DFT results

formula & symmetry & functional & result \\
\hline
Be15 Cu2 Nb2 & R-3m & DFT (r2SCAN) & conventional cell volume (hexagonal axes, Z = 3) 526.1 Å³ \\
Al2 As2 Sr1 & P21/c & DFT (r2SCAN) & conventional cell volume 489.2 Å³; number of formula units Z 4 \\
Br1 Nd1 O3 Te1 & P4/nmm & r²SCAN+rVV10 & conventional cell volume (Z = 4) 398.9 Å³ \\
Ag1 Cu1 Ge1 S4 Zn1 & I-4 & r²SCAN+D3(BJ) & conventional cell volume (16 atoms) 313.9 Å³; volume per atom 19.62 Å³ \\
Sc2AlInSe6 & Cm & PET-MAD-S 1.6+D3(BJ) (machine-learned potential) & conventional cell volume 483.3 Å³; number of atoms in the cell 20; volume per atom 24.17 Å³ \\
Al1 Pt1 Sn1 & F-43m & PET-OMAD-S (machine-learned potential) & conventional cell volume (12 atoms) 232.9 Å³ \\
PdSe (palladium(II) selenide) & R-3m & rVV10 & conventional cell volume (hexagonal axes) 246.0 Å³; number of formula units Z 6; volume per atom 20.50 Å³ \\
CsScCdCl6 & P312 & DFT (PBEsol) & conventional cell volume 293.2 Å³; number of atoms in the cell 9 \\
HgZnTe2 & P3m1 & SevenNet-l3i5 (machine-learned potential) & conventional cell volume 132.6 Å³; number of formula units Z 1 \\
Al2 Ge1 Ti1 & P42/mmc & DFT (r2SCAN) & conventional cell volume (8 atoms) 122.6 Å³ \\
La2 Mg1 Ni1 O6 & R-3 & DFT (r2SCAN) & conventional cell volume (hexagonal axes, 30 atoms) 342.0 Å³ \\
Cs2 F6 Na1 Zn1 & Fm-3m & DFT (PBEsol) & conventional cell volume 654.2 Å³; number of formula units Z 4 \\
Al5 In1 N6 & C2/m & PET-OMat-S (machine-learned potential) & conventional cell volume 221.3 Å³; number of formula units Z 2 \\
SrZrO3 & Imma & DFT (PBEsol) & conventional cell volume 274.9 Å³; number of formula units Z 4 \\
Al1 Li1 Re2 & P4mm & DFT (PBEsol) & conventional cell volume (Z = 1) 55.08 Å³ \\
F6 Hf1 Sn1 & Fm-3m & DFT (r2SCAN) & conventional cell volume 682.6 Å³; number of atoms in the cell 32 \\